tetragonal Cs3MnF5 (I4/mcm)
functional: r2SCAN + spin-orbit coupling
anisotropy constant K: 0.013 MJ/m³
E_MAE: 0.017 meV per magnetic atom

orthorhombic K2FeSe2 (Ibam)
functional: r2SCAN+rVV10
average atomic basin volume of potassium from Bader analysis: 22.4 Å3
average atomic basin volume of iron from Bader analysis: 13.6 Å3
average atomic basin volume of selenium from Bader analysis: 41.6 Å3

orthorhombic La3Ga2Ge3 (Cmcm)
functional: r2SCAN
shear modulus of elasticity: 45.5 GPa
elastic modulus (E): 113 GPa
Poisson's ratio: 0.24
mass per unit volume: 6.66 g/cm^3
K: 71.0 GPa
A^U: 0.03

cubic KAg3VSe4 (P-43m)
functional: r2SCAN+rVV10
average QTAIM charge of K: 0.84 e
average QTAIM charge of Ag: 0.29 e
average QTAIM charge of V: 1.40 e
average QTAIM charge of Se: -0.78 e

trigonal CaLa2As2Te (P3m1)
functional: G0W0 from r2SCAN (with r2SCAN's spin-orbit coupling added)
smallest direct bandgap in single-shot GW (G₀W₀) with spin–orbit effects: 1.31 eV
smallest vertical gap minus band gap by single-shot GW including spin-orbit effects: 0.61 eV

CsKZrCl6 (P-31c)
functional: r2SCAN+rVV10
density-of-states mass of conduction electrons: 12 m0
300 K effective density of conduction-band states NC: 9.9e+20 cm^-3
CB1–CB2 separation: 0.00 eV
effective mass (holes): 21 m0
valence band DOS mass: 19 m0
effective valence band density of states (300 K): 2.1e+21 cm^-3

zircon-type HfSiO4, fluorine–phosphorus defect pair (F_O–P_Si)
functional: HSE06
binding energy Eb (Fermi level at the valence band maximum, energy cost of separating the pair): -1.22 eV
binding energy Eb (Fermi level in the middle of the gap, energy cost of separating the pair): -1.22 eV
binding energy Eb (neutral pair from neutral constituents, energy cost of separating the pair): 4.01 eV

triclinic AgAu9Sn2 (P-1), 119Sn Mössbauer spectrum
functional: r2SCAN
isomer shift (IS) at the Sn site relative to CaSnO3 or SnO2: 2.44 mm/s
Sn quadrupole splitting: -1.19 mm/s
electric field gradient (EFG) Vzz at tin nuclei: 12.6 ×10²¹ V/m²
EFG asymmetry (Sn): 0.92

CsMg4SbAs2 (P4/mmm)
functional: r2SCAN+rVV10
density-of-states mass of conduction electrons: 0.47 m0
300 K effective density of conduction-band states NC: 8.1e+18 cm^-3
CB1–CB2 separation: 0.78 eV
effective mass (holes): 1.4 m0
valence band DOS mass: 3.0 m0
effective valence band density of states (300 K): 1.3e+20 cm^-3

Rh(111) on NbN(001) (rock salt structure)
functional: r2SCAN+rVV10
interface separation energy: 3.61 J m-2
work of adhesion (capped at twice the metal surface energy): 3.61 J m-2
Young–Dupré contact angle: 69 degrees
interface spacing: 2.15 Å

SrBi2O3(TeO3) (R3)
functional: r2SCAN
energy above the ground-state hull: 106 meV atom⁻¹
atomization energy per atom: 4.16 eV atom⁻¹
mass per unit volume: 6.92 g/cm^3
E_form (SOC): -1.495 eV atom⁻¹

zinc-blende InP (F-43m), Mg on In's site
functional: HSE06
remark: shallow levels aren't counted
energetically favoured charge state throughout the gap: -1 e

3R-WS2 (R3m), electrons
functional: r2SCAN + spin-orbit coupling
remark: The undoped crystal's own electrons and holes change the coefficient by 10 μV/K or more up to 10¹⁸ per cm³ at 900 K, and the second set's often at heavier doping and lower temperature too. Those values hang on the gap, and on giving electrons and holes the same relaxation time. r2SCAN usually makes a gap too narrow. HSE06 gives these bands a gap of 1.45 eV
maximum power factor divided by relaxation time at 300 K with a Seebeck coefficient magnitude of at least 100 μV/K: 12 ×10¹⁰ W/(m K² s)

tetragonal Ti2W8Mn5 (P42/mnm)
functional: r2SCAN
remark: the magnetic order is undecided
magnetic moment: 0.1 μ_B/atom

tetragonal AgCuZnSiTe4 (I-4), phosphorus substituting for silicon
functional: r2SCAN+rVV10 with HSE06 band edges
zero-phonon line for electron capture in charge state +1: 0.65 eV
relaxation energy for electron capture in charge state +1: 0.15 eV
average phonon energy for electron capture in charge state +1: 17 meV
S (Huang–Rhys, lower bound) for e⁻ capture at q = +1: 8.6
classical ΔEb for nonradiative electron capture at charge +1: 0.43 eV
emission peak energy for radiative electron capture in charge state +1: 0.50 eV

Pr0.75Y0.25VO3 (Pnma), random alloy
functional: r2SCAN+U
average magnitude of the spin magnetic moment in the V atomic spheres (without 4f moments): 1.51 μB

trigonal InPuVCl6 (P-31c)
functional: r2SCAN+U+rVV10
formation enthalpy: -1.8 eV atom⁻¹

tetragonal Nb2VMn3 (P4/mmm), (110) in-plane biaxial strain of +3%, no out-of-plane cell relaxation
functional: PBEsol
softest optical mode frequency at q = 0 (negative if unstable): 88.66 1/cm

tetragonal HoPS4 (I41/acd)
functional: r2SCAN shifted to the HSE06 gap
n∞: 2.37
electronic part of the relative permittivity (εel): 5.60
real refractive index (589 nm): 2.48
long-wavelength birefringence: 0.051
birefringence at 589 nm: 0.059
reciprocal dispersive power: 17

hexagonal Y2CN2O2 (P63/mmc)
functional: WC
atomic volume: 14 Å3/atom

RaTe (Fm-3m)
functional: r2SCAN
shear modulus of elasticity: 16 GPa
elastic modulus (E): 41 GPa

tetragonal Mg2Zr2Ag (I4/mmm)
functional: r2SCAN
dip position in the reflection spectrum: 520 nm
minimum reflectance of the dip: 58 %

monoclinic Hf3ZrSi4 (Pm)
functional: r2SCAN
unscreened free-carrier plasma energy ħω_p: 2.93 eV
lowest-energy plasmon: 18.70 eV
solar absorptance of an opaque sample: 45 %
visible transmittance T_vis at a film thickness of 10 nm: 27 %
hyperbolic window width: 0.00 eV
average imaginary part of the interband relative permittivity (800–2500 nm): 40

KBeGaBr4 (P21/m)
functional: r2SCAN+rVV10
distance between the nearest beryllium and bromine atoms: 2.17 Å
distance between the nearest gallium and bromine atoms: 3.02 Å
distance between the nearest potassium and bromine atoms: 3.19 Å

orthorhombic RbKPtP2 (Cmcm)
functional: r2SCAN+rVV10
K quadrupolar coupling constant CQ (absolute value): 3.67 MHz
highest zero-field quadrupole resonance frequency of the K nuclei: 2.04 MHz
electric field gradient (EFG) Vzz at phosphorus nuclei: 3.97 ×10²¹ V/m²
EFG asymmetry (P): 0.50

monoclinic Cu3AgCd2Si2S4Te4 (C2)
functional: r2SCAN
formation enthalpy: -0.4 eV atom⁻¹

tetragonal WOF4 (I4)
functional: r2SCAN+rVV10
mass per unit volume: 5.806 g/cm^3
a-axis length: 6.317 Å
cell length c: 3.955 Å
experiment: WOF4 (monoclinic, C2/m): density = 5.07 g/cm³

SrCo2Ga2 (Fddd)
functional: r2SCAN
average atomic basin volume of strontium from Bader analysis: 18.8 Å3
average atomic basin volume of cobalt from Bader analysis: 17.5 Å3
average atomic basin volume of gallium from Bader analysis: 19.9 Å3

triclinic C24H20Cl2N4 (P-1)
functional: r2SCAN+rVV10
distance between the nearest carbon and hydrogen atoms: 1.08 Å
distance between the nearest carbon and nitrogen atoms: 1.27 Å
distance between nearest carbon atoms: 1.37 Å
distance between the nearest carbon and chlorine atoms: 1.75 Å

tetragonal Mn2Bi (P4/nmm)
functional: r2SCAN
remark: not the ground state; doubtful: two programs disagree under PBEsol
average DOS within approximately ±0.2 eV of the Fermi level: 0.719 states/eV per atom
DOS spin polarization near EF: -46.61 %

trigonal TlSb(SO4)2 (P-3)
functional: r2SCAN
me*: 1.90 m0

rhombohedral BiCuO2 (R-3m)
functional: r2SCAN shifted to the HSE06 gap
real part of the refractive index at 589 nm with the electric field perpendicular to c: 2.51
refractive index nc at 589 nm: 2.30